Nb5B6(010)/GaP(110) stack | r²SCAN+rVV10 (remark: this method failed a lab check: work of separation) | work of separation 3.25 J/m²
Pb(111) in contact with Al-terminated V2AlC(0001) | r²SCAN+rVV10 | work of separation 1.33 J/m² | work of adhesion (at most twice the metal's surface energy) 0.93 J/m² | contact angle 0 degrees | spacing 2.67 Å
Cmcm ZrSi(111) on R-3m RbSmSe2(10-14) | r²SCAN+rVV10 (remark: this method failed a lab check: work of separation) | work of separation 0.96 J/m²
RuAl(100)/MgAg(100) stack | r²SCAN+rVV10 | work of separation 3.39 J/m² | shortest distance across 2.61 Å | contact potential 1.00 eV
Ga2AsP(001) [zincblende (100)]/BaMoO4(001) stack | r²SCAN+rVV10 | work of separation 0.83 J/m² | shortest distance across 2.10 Å | interface dipole 1.61 eV
Ga(111)/CaMg2N2(0001) stack | r²SCAN+rVV10 (remark: this method failed a lab check: work of separation) | work of separation 1.24 J/m²
Fm-3m MnSe(100) on Cmm2 V2MoO8(010) | r²SCAN+rVV10 | work of separation 1.18 J/m² | shortest distance across 2.17 Å
Zr2InN(0001)/B6P(0001) stack | r²SCAN+rVV10 (remark: this method failed a lab check: work of separation) | work of separation 4.47 J/m²
I-42d AgAlSe2(101) on P-4m2 AlInAs2(100) [zincblende (110)] | r²SCAN+rVV10 | work of separation 0.65 J/m² | shortest distance across 2.43 Å | interface dipole 0.05 eV
SrF2(111)/InN(0001)A stack | r²SCAN+rVV10 | work of separation 0.758 J/m² | shortest distance across 2.18 Å
Sb(0001) in contact with LaAlO3(10−14) | r²SCAN+rVV10 (remark: this method failed a lab check: a work of adhesion's change between two substrates) | work of separation 0.39 J/m² | work of adhesion (at most twice the metal's surface energy) 0.39 J/m²
Bi3Se4(0001)/CaF2(111) stack, coincidence cell 2 | r²SCAN+rVV10 (remark: this method failed a lab check: work of separation) | work of separation 0.202 J/m²
TiAl(101) in contact with corundum-structured Al2O3(0001) | r²SCAN+rVV10 (remark: this method failed a lab check: a work of adhesion's change between two substrates) | work of separation 1.52 J/m² | work of adhesion (at most twice the metal's surface energy) 1.52 J/m² | contact angle 105 degrees
La2Si2O7(011)/MgSe(100) stack | r²SCAN+rVV10 | work of separation 0.82 J/m² | shortest distance across 2.05 Å | interface dipole -3.20 eV
β-W(100)/WP2(010) stack | r²SCAN+rVV10 | work of separation 3.70 J/m² | shortest distance across 2.33 Å | contact potential -0.68 eV
Fm-3m PaN(100) on Fm-3m InTe(100) | r²SCAN+rVV10 | work of separation 1.76 J/m² | shortest distance across 3.08 Å | contact potential -1.70 eV
R-3m SrCN2(01-12) on C2/c Ba2ZnO3(001) | r²SCAN+rVV10 | work of separation 0.83 J/m² | shortest distance across 2.40 Å | interface dipole 0.48 eV
YNi2(111)/SrGeTeO6(0001) stack | r²SCAN+rVV10 (remark: this method failed a lab check: work of separation) | work of separation 3.90 J/m²
InGaO3(11-20)/SrTiO3(110) stack | r²SCAN+rVV10 | work of separation 1.50 J/m² | shortest distance across 1.90 Å | interface dipole -0.639 eV
CuAu3(100)/Y3Al5O12(100) stack | r²SCAN+rVV10 (remark: this method failed a lab check: work of separation) | work of separation 1.38 J/m²
Sc(0001) in contact with Sc-terminated ScB2(0001) | r²SCAN+rVV10 | work of separation 2.79 J/m² | work of adhesion (at most twice the metal's surface energy) 2.79 J/m² | spacing 2.89 Å
Fm-3m SrF2(111) on P42/nmc ZrO2(101) | r²SCAN+rVV10 | work of separation 0.989 J/m² | shortest distance across 2.11 Å | interface dipole -1.29 eV
LaRh2(111)/PtCoO2(0001) stack | r²SCAN+rVV10 | work of separation 4.09 J/m² | shortest distance across 2.00 Å | contact potential -4.93 eV
Cu(001) in contact with ZnWO4(010) | r²SCAN+rVV10 (remark: this method failed a lab check: a work of adhesion's change between two substrates) | work of separation 0.960 J/m² | work of adhesion (at most twice the metal's surface energy) 0.959 J/m² | contact angle 122 degrees